compound & space group & functional & remark & magnetic moment [μB per formula unit] \\
\hline
FePd & Fddd & DFT-HSE06 & doubtful: this method may have relaxed the cell to another structure than the given one; another spin order may be lower & 3.67 \\